{"formula": "La2Zn2Al3", "sg": "C2/m", "xc": "r²SCAN", "lightness (L*)": 82, "CIELAB a*": -1, "CIELAB yellow-blue coordinate b*": -2, "CIELAB chroma": 2}
{"formula": "Al1 In1 S8 W2", "sg": "Cm", "xc": "HSE", "unit-cell parameter a [Å]": 11.38, "lattice parameter b [Å]": 6.873, "c [Å]": 6.258, "crystallographic density Dx [g/cm³]": 5.256, "average nearest-neighbor distance [Å]": 2.338}
{"formula": "Hg2 Sb1 Zr1", "sg": "I-4m2", "case": "(001) in-plane biaxial strain of -2.4%, no out-of-plane cell relaxation", "xc": "LDA", "electronic density of states near the Fermi level (within about 0.2 eV) [states/eV per atom]": 0.446, "⟨vF⟩ [10⁵ m/s]": 4.795, "strain energy per atom [meV/atom]": 20.05, "mean biaxial stress (tension positive) [GPa]": -6.874}
{"formula": "LaPdGe2", "sg": "Cmcm", "case": "(001) surface, 8.8 Å film", "xc": "r²SCAN+D3(BJ)", "electronic density of states near the Fermi level (within about 0.2 eV) [states/eV per atom]": 0.437}
{"formula": "As2 Au3 Na2 Rb1", "sg": "R-3m", "case": "300 K", "xc": "r²SCAN+rVV10", "3rd-order/2nd-order force ratio in percent for thermal displacements with classical statistics": 25, "Γ_4ph as a percentage of Γ_total for heat-carrying phonons": 20, "percentage contribution of tunneling to thermal conductivity": 18}
{"formula": "HgCdTeS", "sg": "R3m", "xc": "r²SCAN+rVV10", "volume per atom [Å³ per atom]": 30}
{"formula": "Al6 Sc5 Zr1", "sg": "Immm", "xc": "r²SCAN", "mean atoms-in-molecules (AIM) charge on Sc [e]": 1.28, "mean atoms-in-molecules (AIM) charge on Zr [e]": 0.70, "mean atoms-in-molecules (AIM) charge on Al [e]": -1.18}
{"formula": "Mo1 N4 Zn3", "sg": "Pmn21", "case": "under biaxial strain of -1% in the (001) plane", "xc": "HSE", "calculated band gap Eg [eV]": 3.3}